AuIn₂Pd₉ (P4/mmm); r2SCAN meta-GGA; conventional cell volume (12 atoms): 189.7 Å³
AlB2-type NbB2 (P6/mmm); r2SCAN meta-GGA; conventional cell volume: 27.69 Å³; number of atoms in the cell: 3